Compound  Method  Remark  Resistivity ρ at 300 K (Kubo-Greenwood) [uOhm cm]
melt-quenched amorphous W63B37  r2SCAN  a learned potential made the glass  168
melt-quenched amorphous Mo72Ni28  r2SCAN  a learned potential made the glass  106